First-principles data

GaCu2O4 (R-3m, rhombohedral) (double counting: following, bands: r2scan, kelvin: 600) was studied in r2SCAN+DMFT at 600 K, paramagnetic, with an assumed rate for phonons (remark: with mostly assumed scattering), where its resistivity at 600 K by DMFT equals 145 μΩ cm.